{"compound": "Ag5Ge", "space_group": "#38", "method": "hybrid DFT (HSE06)", "volume of the conventional unit cell (12 atoms) [Å³]": 211.5}
{"compound": "CsRb2TcO4", "space_group": "#82", "method": "r2SCAN+rVV10", "remark": "doubtful: it relaxed to a cell whose proportions differ from the given one's by over 8%", "unit cell volume [Å³]": 345.2, "number of formula units Z": 2}
{"compound": "GaTaO4 (gallium tantalate)", "space_group": "#12", "method": "DFT (r2SCAN)", "conventional cell volume [Å³]": 301.6, "number of atoms in the cell": 24, "volume per atom [Å³]": 12.56}
{"compound": "Ta8Zn", "space_group": "#139", "method": "DFT-PBEsol", "cell volume [Å³]": 311.2, "number of atoms in the cell": 18, "volume per atom [Å³]": 17.29}
{"compound": "CdBi2S4", "space_group": "#12", "method": "DFT (r2SCAN)", "conventional cell volume [Å³]": 704.1, "number of formula units Z": 4, "volume per atom [Å³]": 25.15}
{"compound": "Ga5P4As", "space_group": "#8", "method": "PET-MAD-S 1.6 (machine-learned potential)", "unit cell volume [Å³]": 414.3, "number of formula units Z": 2}
{"compound": "ZnO (zinc oxide)", "space_group": "#160", "method": "PET-OMAD-S (machine-learned potential)", "cell volume (hexagonal axes, 18 atoms) [Å³]": 212.5, "volume per atom [Å³]": 11.80}
{"compound": "Mg2Cd3Se5", "space_group": "#36", "method": "r2SCAN+rVV10", "conventional cell volume [Å³]": 1097, "number of formula units Z": 4}
{"compound": "Ni6GaBi", "space_group": "#25", "method": "DFT-PBE", "volume of the conventional unit cell [Å³]": 102.0, "number of atoms in the cell": 8}
{"compound": "VMnCo2", "space_group": "#123", "method": "DFT (r2SCAN)", "unit-cell volume [Å³]": 47.48, "number of formula units Z": 1}
{"compound": "Al3InAs4", "space_group": "P-43m", "method": "DFT (LDA)", "cell volume [Å³]": 190.7, "number of formula units Z": 1, "volume per atom [Å³]": 23.84}
{"compound": "CH2As4", "space_group": "#6", "method": "rev-vdW-DF2", "cell volume (7 atoms) [Å³]": 126.0}